First-principles data

With MS2, we obtain for hexagonal ReB4 (space group P63/mmc) a cell volume V (10 atoms) of 79.20 Å³ and a volume per atom of 7.920 Å³.